{"compound": "laitakarite (Bi4Se2S)", "method": "HSE06", "theoretical band gap [eV]": 0.0}
{"compound": "TiSb4", "space_group": "Ibam, orthorhombic", "method": "r2SCAN+D3(BJ)", "mass density [g/cm³]": 7.203, "average nearest-neighbour interatomic distance [angstrom]": 2.850, "lattice constant a [angstrom]": 6.837, "cell length b [angstrom]": 12.60, "c-axis length [angstrom]": 5.727, "⟨d⟩ from the Sb site to its 2 NNs [angstrom]": 2.859}
{"compound": "Sc3BiN", "space_group": "Pm-3m, cubic", "method": "HSE06", "cell volume per atom [Å3/atom]": 18}
{"compound": "Tl2Ce2MnSe6", "space_group": "C2/m, monoclinic", "method": "r2SCAN+rVV10 shifted to the HSE06 gap", "theoretical absorption onset energy minus bandgap [eV]": 0.11, "threshold energy for direct absorption of 10 per micrometer [eV]": 1.35, "direct optical absorption coefficient α at λ = 589 nm [per μm]": 12, "ideal solar cell efficiency η (thickness L = 0.5 μm, direct absorption) [%]": 29.7}
{"compound": "film of tetragonal AgAlSe2 (101) on tetragonal AgGaS2 (101)", "method": "r2SCAN+rVV10", "interfacial separation energy per unit area [J/m^2]": 1.26, "min. cross-interface atomic distance [angstrom]": 2.26, "interfacial dipole [eV]": 0.24}
{"compound": "RbNpH2Cl8", "space_group": "P-1, triclinic", "method": "r2SCAN+rVV10", "electron effective mass parallel to the layers [mₑ]": 18, "electron DOS effective mass [mₑ]": 11, "effective conduction band density of states (300 K) [cm^-3]": 9.4e+20, "energy offset of the next same-spin conduction band [eV]": 0.03, "density-of-states mass md* for holes [mₑ]": 16, "NV (300 K) [cm^-3]": 1.6e+21}
{"compound": "MoPd4Ag", "space_group": "Pmmm, orthorhombic", "system": "(010)-plane biaxial strain: +2.4%", "method": "PBEsol", "cell volume per atom [Å3/atom]": 15}
{"compound": "amorphous Al55Y40Zr5 oxide", "method": "r2SCAN+rVV10", "remark": "a learned potential made the glass", "mean Born charge of Al [e]": 2.75, "mean Born charge of O [e]": -2.10, "mean Born charge of Y [e]": 3.65, "mean Born charge of Zr [e]": 4.67}
{"compound": "ordered Ga0.4Al0.6P0.6Sb0.4", "space_group": "Imm2, orthorhombic", "method": "WC", "hole effective mass (harmonic mean over directions) [mₑ]": 0.203}
{"compound": "Ta2Co2Rh", "space_group": "P4/mbm, tetragonal", "method": "r2SCAN", "DOS at the Fermi level [per eV per atom]": 0.74}
{"compound": "La2MgO4(111) surface", "space_group": "Cmce, orthorhombic", "system": "outermost layer Mg2O2, subsurface O and, on the other side, outermost layer O, subsurface O and La", "method": "r2SCAN", "surface energy averaged over both terminations [J/m^2]": 1.02, "mean direction-averaged surface stress (tensile positive) [N/m]": 0.9}
{"compound": "Li3GaSiO5", "space_group": "Pna2_1, orthorhombic", "system": "temperature: 300 K", "method": "r2SCAN", "lattice heat conductivity [W/m·K]": 11, "lattice thermal conductivity without isotope scattering [W/m·K]": 12, "lattice thermal conductivity of a polycrystal with 100 nm grains [W/m·K]": 6.4, "lattice contribution to the thermal diffusivity [mm²/s]": 4.1, "CV per unit volume [MJ/(m³ K)]": 2.78, "anharmonic phonon line width in % of frequency (heat-capacity-weighted average)": 1.1}
{"compound": "MgTe2O5(010) surface", "space_group": "Pbcn, orthorhombic", "system": "outermost layer MgO3, subsurface 2 Te", "method": "r2SCAN", "mean of the two principal surface stresses (tension positive) [N/m]": -0.1}
{"compound": "CsNpO4", "space_group": "P2_1/c, monoclinic", "method": "r2SCAN", "E_above_hull [meV/atom]": 0.0, "cohesive energy [eV atom⁻¹]": 5.37, "mass density [g/cm³]": 6.42, "heat of formation with spin-orbit effects included [eV atom⁻¹]": -2.685}
{"compound": "Fe3Pt", "space_group": "R-3m, rhombohedral", "method": "r2SCAN", "CIELAB lightness L*": 80, "CIELAB a*": 0.00, "b* (CIELAB color)": 4, "C*": 4}
{"compound": "Ti2HgBr4", "space_group": "C2/m, monoclinic", "method": "PBEsol", "Voigt–Reuss–Hill shear modulus [GPa]": 9.41, "Young's modulus E in the Hill approximation [GPa]": 23.38, "Hill-averaged Poisson ratio": 0.242, "longitudinal wave velocity of the polycrystalline aggregate [km s⁻¹]": 2.296, "S-wave velocity of the polycrystalline material [km s⁻¹]": 1.340, "Debye temperature derived from elastic moduli [K]": 145.9}